Calculated properties

Q: What does r2SCAN meta-GGA give for YRh2Sn (space group I4/mmm)?
A: The volume of the unit cell (8 atoms) is 144.0 Å³.

Q: What does PBE+D3(BJ) give for monoclinic Mo2 S3 Se1 (space group Cm)?
A: The volume of the conventional unit cell is 429.3 Å³, the number of formula units Z is 4 and the volume per atom is 17.89 Å³.